Simulation summary

When monoclinic La2NI2Br [C2/m] is calculated with r2SCAN+rVV10, the magnitude of C_Q(Br) is 55.2 MHz and the Br NQR frequency ν_NQR (highest line) is 27.7 MHz.
We ran DFT-LDA on tetragonal YSi2NbO8 [I-4m2] and found that its average volume per atom is 10.7 A^3/atom.
When monoclinic AuAlS2 [Cc] is calculated with r2SCAN meta-GGA, the E_hull is 70 meV/atom, the cohesive energy of the solid is 4.02 eV per atom, the volumetric mass density is 5.48 g cm⁻³ and the ΔE_f with SOC is -0.777 eV per atom.
We ran r2SCAN with HSE06 band edges on Al_Si in defect zinc-blende Si3P4 (growth conditions giving the lowest defect formation energy) and found that its energy of formation for net charge 0 with the electron chemical potential at the VBM is 1.40 eV and its energy of formation for net charge -1 with the electron chemical potential at the VBM is 1.43 eV.
When free holes in scheelite-type samarium arsenate is calculated with r2SCAN+SOC, the Seebeck coefficient at 600 K and a carrier concentration of 1e+18 cm⁻³ is 842 uV/K, the Seebeck coefficient at 600 K and a carrier concentration of 1e+19 cm⁻³ is 644 uV/K, the Seebeck coefficient at 600 K and a carrier concentration of 1e+20 cm⁻³ is 446 uV/K and the Seebeck coefficient at 600 K and a carrier concentration of 1e+21 cm⁻³ is 251 uV/K.
When the (110) face of L21 Au2MnAl (terminated by Au2MnAl over Au2MnAl) is calculated with r2SCAN meta-GGA, the surface energy per unit area is 1.03 J/m^2.
When TiV2Ru [F-43m] (at 6 GPa) is calculated with GGA-PBEsol, the min. optical phonon freq. at Γ (imag. as negative) is 232.9 cm⁻¹.
We ran r2SCAN+rVV10 on monoclinic K2U2ZrSe6 [C2/m] and found that its orbital-resolved DOS at E_F for U 6d (eV⁻¹ per U atom) is 0.061, its orbital-resolved DOS at E_F for U 5f (eV⁻¹ per U atom) is 0.35, its orbital-resolved DOS at E_F for Zr 4d (eV⁻¹ per Zr atom) is 0.12 and its orbital-resolved DOS at E_F for Se 4p (eV⁻¹ per Se atom) is 0.025.
When orthorhombic CrTa2O5N [Cmmm] is calculated with HSE06 hybrid DFT, the computed bandgap energy is 2.90 eV.
We ran r2SCAN+U+rVV10 on triclinic Fe2O(SO4)2·7H2O [P-1] and found that its Curie–Weiss temperature is -482 K.
We ran HSE06 hybrid DFT on PbZrSi2O7 [C2] and found that its volumetric mass density is 5.388 g cm⁻³, its mean nearest-neighbour distance is 1.736 Å, its lattice parameter a is 7.061 Å, its lattice parameter b is 8.817 Å, its unit-cell edge length c is 4.695 Å and its lattice parameter β (conventional cell) is 100.3 °.
We ran r2SCAN+rVV10 on Cs2SrMnBr6 [Fm-3m] and found that its magnetization M is 0.50 μB per atom.
When tetragonal AgCu2TaS4 [P-42m] is calculated with r2SCAN meta-GGA, the peak center of the strongest Raman line is 414 cm⁻¹, the percent of the area under the Raman spectrum due to the strongest band is 38, the Raman efficiency of the strongest peak is 970 ×10⁻⁹ per cm per sr, the differential Raman cross section per unit volume summed over all lines is 2500 ×10⁻⁹ per cm per sr and the directionally averaged high-frequency permittivity is 5.31.
We ran r2SCAN+rVV10 on a-SiAlZrYOxNy (Si:Al:Zr:Y = 70:13:9:8, O:N = 62:38) (remark: a learned potential made the glass; this method failed its lab check; its conductivities tend to be low) and found that its Allen–Feldman thermal conductivity κ_AF at 300 K is 0.996 W/(m·K) and its 300 K thermal diffusivity is 0.479 mm²/s.
We ran HSE06+D3(BJ) on triclinic C6H4ClNO2 [P1] (P = 3 GPa) (remark: without LO-TO splitting) and found that its highest Γ-point phonon frequency is 3271 cm⁻¹.
We ran rev-vdW-DF2 on rhombohedral SiSb2Te4 [R-3m] and found that its bulk elastic modulus is 37 GPa.
We ran r2SCAN+rVV10 on orthorhombic BaMgSe2 [Pnma] and found that its magnitude of C_Q(Mg) is 4.31 MHz and its Mg NQR frequency ν_NQR (highest line) is 1.19 MHz.
When orthorhombic Zr7Co2Pt2 [Imm2] is calculated with r2SCAN meta-GGA (remark: metallic, and in good metals electrons carry most of the heat), the bulk modulus divided by modulus of rigidity is 4.39, the P-wave velocity V_P is 4.38 km s⁻¹, the transverse speed of sound is 1.83 km s⁻¹, the Debye sound velocity v_D is 2.07 km s⁻¹, the characteristic Debye temperature Θ is 228 K and the κ_ph,min is 0.61 W/(m·K).
We ran r2SCAN meta-GGA on tetragonal Ta5MoMn4 [P4/mmm] and found that its reflectance (λ = 450 nm) is 60 %, its reflectance (λ = 550 nm) is 59 %, its reflectance (λ = 633 nm) is 59 % and its reflectance (λ = 650 nm) is 58 %.
We ran HSE06 hybrid DFT on cubic In7IrVO8 [F-43m] and found that its maximum absolute local magnetic moment on V (atomic-sphere integration) is 0.75 μ_B.
We ran r2SCAN+rVV10 on MgPu2I6 [C2/m] and found that its magnitude of the Pu spin magnetic moment with spin-orbit coupling is 5.20 μ_B and its total spin moment (SOC included) is 11.74 μB per formula unit.
We ran r2SCAN meta-GGA on the (001) face of tetragonal La5Ru2Sn [I4/mcm] (terminated by Sn over 2 La) and found that its work function Φ is 4.79 eV.
When rhombohedral YScO2 [R-3m] is calculated with r2SCAN meta-GGA, the principal EFG component V_zz at the O site is -1.78 ×10²¹ V/m², the EFG asymmetry parameter η at the O site is 0.00, the magnitude of C_Q(O) is 1.10 MHz and the O NQR frequency ν_NQR (highest line) is 0.331 MHz.
When a CoSi2 contact on Ge(100) is calculated with r2SCAN with HSE06 band edges, the φ_Bn is 0.65 eV and the φ_Bp is 0.00 eV.
When trigonal RbRhTeO6 [P312] is calculated with r2SCAN meta-GGA, the Curie–Weiss temperature is -16 K.
We ran r2SCAN meta-GGA on orthorhombic La4Ge3Si [Pmm2] and found that its average Bader volume of La is 25.7 Å^3, its average Bader volume of Ge is 27.9 Å^3 and its average Bader volume of Si is 27.4 Å^3.
When tetragonal AgIn4AlSe8 [P-42m] is calculated with r2SCAN meta-GGA, the powder d_eff is 33.0 pm/V, the max. d_SHG (all polarizations parallel) is 45.1 pm/V and the Miller's delta is 0.160 pm/V.
When monoclinic Mg2Mn(PO4)2 [P21/c] is calculated with r2SCAN+U, the pressure coefficient dω/dp of the highest optical phonon is 5.6 cm-1/GPa, the mode gamma of the highest-energy phonon is 0.36, the minimum mode Grüneisen parameter for frequencies at or above 50 cm-1 is -1.5 and the bulk modulus is 72 GPa.
We ran r2SCAN+rVV10 on RbAgPS3 [C2/m] and found that its CBM effective mass is 0.41 m0.
We ran r2SCAN shifted to the HSE06 gap on orthorhombic K2SnF4 [Fdd2] and found that its absorption threshold for vertical transitions at α = 1 μm⁻¹ is 4.89 eV, its computed absorption onset relative to the band gap is 0.48 eV, its absorption threshold for vertical transitions at α = 10 μm⁻¹ is 5.02 eV, its coefficient of direct absorption for 589 nm light is 0.00 per μm and its photovoltaic efficiency limit of a 0.5 μm film from direct optical transitions is 0.0 %.
We ran r2SCAN meta-GGA on monoclinic RbAcHgO3 [P21/m] and found that its n-type DOS effective mass is 0.76 m0, its conduction-band effective DOS at 300 K is 1.7e+19 per cm³, its splitting between the lowest and second-lowest conduction bands is 0.16 eV, its hole effective mass is 3.3 m0, its hole DOS mass m_dh is 6.1 m0 and its valence-band effective DOS at 300 K is 3.7e+20 per cm³.
We ran HSE06+SOC on triclinic ZnIn3AsSe4 [P1] and found that its thermopower S (undoped, best-conducting direction, 900 K) is -532 uV/K, its undoped Seebeck coefficient along the second-best conducting direction at 900 K is -626 uV/K and its Seebeck coefficient S of the undoped material at 900 K along the principal axis of lowest conductivity is -638 uV/K.